DFT results

1. indium mononitride: LDA cell volume V 61.08 Å³, number of atoms in the cell 4
2. Pb2Cd2SnSe5 (P1): PBEsol cell volume V 255.5 Å³, number of formula units Z 1, volume per atom 25.55 Å³
3. TlZnInCl4 (P2_1/m): r2SCAN+rVV10 cell volume V 386.7 Å³, number of atoms in the cell 14, volume per atom 27.62 Å³
4. ScCuV2O7 (C2): PBEsol (remark: doubtful: it relaxed to a cell whose proportions differ from the given one's by over 8%) cell volume V (Z = 2) 271.3 Å³
5. scheelite-type NaTmMo2O8 (I-4): r2SCAN cell volume V 294.0 Å³, number of formula units Z 2
6. HgS (P63mc): Stillinger-Weber (force field) cell volume V 402.0 Å³, number of atoms in the cell 16, volume per atom 25.13 Å³
7. K3SbH2 (P4mm): r2SCAN+rVV10 cell volume V 158.1 Å³, number of atoms in the cell 6
8. Pb2ScTaS6 (C2/m): SevenNet-l3i5 (machine-learned potential) cell volume V 463.7 Å³, number of atoms in the cell 20
9. BiRh2Te3 (P2_1/m): r2SCAN cell volume V 301.1 Å³, number of atoms in the cell 12
10. lead monosulfide (Cmcm): r2SCAN+rVV10 cell volume V (8 atoms) 206.4 Å³
11. lead bismuth oxybromide (Cmcm): vdW-DF3-opt2 cell volume V 413.4 Å³, number of atoms in the cell 20, volume per atom 20.67 Å³
12. Cs2PbHgCl6 (I4/mmm): PBEsol cell volume V 641.5 Å³, number of atoms in the cell 20
13. WMoS2Te2 (P-6m2): LDA cell volume V (6 atoms) 121.8 Å³
14. SrScGaSiO6 (P21/c): r2SCAN cell volume V (40 atoms) 500.8 Å³
15. LaPdGaAl (R3m): r2SCAN cell volume V (hexagonal axes) 261.3 Å³, number of atoms in the cell 12
16. SiGeS3Se (P1): HSE06+D3(BJ) cell volume V (6 atoms) 148.9 Å³